Computed values

## (100)-oriented ISSb surface (space group Pnma)
DFT-r2SCAN results
surface energy: 0.09 J/m2